Simulation summary

NbZr$_{2}$HfN$_{4}$ (Pmm2); PBEsol+DMFT; Sommerfeld parameter γ: 7.456 mJ/(mol K²)
MoMn (P4/nmm), in the unit cell of MnCr; PBEsol+DMFT; Sommerfeld parameter γ: 9.780 mJ/(mol K²)
CuPd$_{2}$Zr (I4/mmm), in the unit cell of ZrPd$_{2}$Au; PBEsol+DMFT; Sommerfeld parameter γ: 3.976 mJ/(mol K²)
Mo7Ni3 (C2/m); PBEsol+DMFT; Sommerfeld parameter γ: 21.75 mJ/(mol K²)